Simulation summary

SevenNet-0 (machine-learned potential) predicts that AgNa3O14Te4 (space group C2/m) has a volume of the unit cell (44 atoms) of 576.5 Å³.
r²SCAN predicts that ordered Cd0.2Zn0.8O (space group Cc) has a volume of the unit cell of 504.8 Å³ and a number of atoms in the cell of 40.
r²SCANh gives AgO3Ta (space group P4/mbm) a volume of the unit cell of 120.8 Å³, a number of formula units Z of 2 and a volume per atom of 12.08 Å³.
PET-OMat-S (machine-learned potential) gives Al3Co2Zn (space group P4/mmm) a volume of the unit cell (Z = 1) of 77.20 Å³.
r²SCAN+rVV10 gives Co(H2PO2)Cl·H2O (space group Pbca) a volume of the unit cell (80 atoms) of 885.6 Å³.
MACE-MPA-0 (machine-learned potential) gives BeCo (space group Pm-3m) a volume of the unit cell (2 atoms) of 17.31 Å³.
r²SCAN+SOC predicts that PbS2Se2Sn3 (space group P4/mmm) has a volume of the unit cell (Z = 1) of 210.2 Å³ and a volume per atom of 26.28 Å³.
PET-OMat-S (machine-learned potential) gives ZrTaC2 (space group P-3m1) a volume of the unit cell of 144.9 Å³ and a number of atoms in the cell of 12.